DFT (PBEsol) run on trigonal Hg4Mg2Se5Te (P3m1) finished: cell volume V = 347.2 Å³, number of atoms in the cell = 12
r²SCAN+rVV10 run on monoclinic Si2Sb3 (C2/m) finished: cell volume V (20 atoms) = 596.8 Å³
HSE06 hybrid DFT run on Cs2PbF6 (P-3m1) finished: cell volume V (9 atoms) = 187.6 Å³
DFT-LDA run on hexagonal In2Na (P6_3/mmc) finished: cell volume V = 147.4 Å³, number of atoms in the cell = 6
WC run on cubic AlPdTiLi (F-43m) finished: cell volume V = 227.0 Å³, number of atoms in the cell = 16, volume per atom = 14.19 Å³
DFT-LDA run on cubic Au3PdN (Pm-3m) finished: cell volume V = 73.99 Å³, number of formula units Z = 1
GFN1-xTB (tight binding) run on trigonal ordered GaP0.5As0.5 (P3m1) finished: cell volume V (12 atoms) = 278.2 Å³
AM05 run on β′-ZnAg finished: cell volume V = 30.33 Å³, number of formula units Z = 1, volume per atom = 15.17 Å³
MACE-MPA-0 (machine-learned potential) run on orthorhombic CdBa2O3 (Immm) finished: cell volume V = 228.5 Å³, number of atoms in the cell = 12, volume per atom = 19.04 Å³
r²SCAN+D3(BJ) run on monoclinic V5TaC6 (C2/m) finished: cell volume V = 221.2 Å³, number of atoms in the cell = 24
HSE06 hybrid DFT run on MgZnS2 (P-4m2) finished: cell volume V = 85.07 Å³, number of formula units Z = 1
DFT (PBEsol) run on tetragonal indium monoselenide (InSe) (I4/mmm) finished: cell volume V = 194.5 Å³, number of atoms in the cell = 8, volume per atom = 24.31 Å³
r²SCAN+SOC run on trigonal Zn2Au2MgSr (P-3m1) finished: cell volume V = 125.5 Å³, number of atoms in the cell = 6
HSE06 hybrid DFT run on rhombohedral InLuSe2 (R-3m) finished: cell volume V (hexagonal axes) = 333.8 Å³, number of atoms in the cell = 12
r²SCAN+rVV10 run on tetragonal CuNi3Co2 (P4/mmm) finished: cell volume V (Z = 1) = 63.56 Å³
DFT (PBEsol) run on orthorhombic Y2La2O4TeSe (Amm2) finished: cell volume V (Z = 2) = 387.6 Å³
rev-vdW-DF2 run on PbSnCO (P3m1) finished: cell volume V (4 atoms) = 76.88 Å³
MACE-MPA-0 (machine-learned potential) run on Si3HfO8 (Pmmm) finished: cell volume V = 110.6 Å³, number of formula units Z = 1, volume per atom = 9.219 Å³
rVV10 run on triclinic C10H14O4Pt (P-1) finished: cell volume V = 265.6 Å³, number of formula units Z = 1
PBE+U run on monoclinic Fe4V3YO12 (C2/m) finished: cell volume V = 431.6 Å³, number of formula units Z = 2
r2SCAN meta-GGA run on rhombohedral cesium hexafluoroarsenate (CsAsF6) (R-3m) finished: cell volume V (hexagonal axes) = 420.7 Å³, number of formula units Z = 3, volume per atom = 17.53 Å³
DFT (PBEsol) run on monoclinic ZrSi2N4 (P2_1/m) finished: cell volume V = 173.3 Å³, number of formula units Z = 2, volume per atom = 12.38 Å³
MACE-MPA-0 (machine-learned potential) run on tetragonal GaCuCl4 (I-4) (remark: doubtful: it relaxed to a cell whose proportions differ from the given one's by over 8%) finished: cell volume V = 350.9 Å³, number of formula units Z = 2
DFT (PBEsol) run on rock-salt SnSe (Fm-3m) finished: cell volume V (8 atoms) = 209.7 Å³, volume per atom = 26.21 Å³
AM05 run on orthorhombic AlInScAg (Pmmm) finished: cell volume V (Z = 1) = 75.38 Å³, volume per atom = 18.84 Å³
r2SCAN meta-GGA run on rhombohedral Al9Ni2Co4 (R3) finished: cell volume V (hexagonal axes) = 601.9 Å³, number of atoms in the cell = 45
r²SCAN+rVV10 run on trigonal Zn4PF5 (P31m) finished: cell volume V (10 atoms) = 191.3 Å³
r2SCAN meta-GGA run on tetragonal Nb4Si (P4/nmm) finished: cell volume V = 170.6 Å³, number of atoms in the cell = 10
r2SCAN meta-GGA run on orthorhombic Al2Se2Te (Immm) finished: cell volume V = 240.1 Å³, number of atoms in the cell = 10
DFT-LDA run on tetragonal Mg4NaPAs2 (P4/mmm) finished: cell volume V (Z = 1) = 178.0 Å³, volume per atom = 22.25 Å³
HSE06 hybrid DFT run on orthorhombic Pt6NbTa2Mg3 (Cmmm) finished: cell volume V = 377.8 Å³, number of atoms in the cell = 24
PET-OMAD-S+D3(BJ) (machine-learned potential) run on trigonal Ga3InS4 (P3m1) finished: cell volume V = 169.4 Å³, number of formula units Z = 1